Simulation summary

barium tungsten oxide (Ba2WO5) [Cmc2_1, orthorhombic] by r²SCAN => highest piezoelectric coupling k² for thickness-longitudinal vibration 29.2 %, maximum longitudinal piezoelectric strain coefficient 28.7 pC/N, maximum longitudinal piezoelectric stress coefficient 3.86 C m⁻², largest thin-film transverse piezoelectric coefficient e31,f 0.62 C m⁻², maximum longitudinal piezoelectric voltage coefficient 83.2 mV m/N, maximum piezoelectric energy-harvesting FOM (e31,f)²/(ε_0ε_r) 1.4 GPa